DFT results

When tetragonal C4H12NBr (space group P4/nmm) is calculated with derived from diffusion Monte Carlo on cohesion (with LDA's fixed nodes) and from the RPA on formation and cohesion (on r2SCAN's orbitals), the shortfall of the RPA's cohesive energy is 0.23 eV per atom.
We ran derived from diffusion Monte Carlo on cohesion (with LDA's fixed nodes) and from the RPA on formation and cohesion (on r2SCAN's orbitals) on orthorhombic Ba1 Ca1 Mg1 P2 (space group Cmc2_1) and found that its shortfall of the RPA's cohesive energy is 0.07 eV per atom.
When CaSb2F8 (space group C2/m) is calculated with derived from diffusion Monte Carlo on cohesion (with LDA's fixed nodes) and from the RPA on formation and cohesion (on r2SCAN's orbitals), the shortfall of the RPA's cohesive energy is 0.21 eV per atom.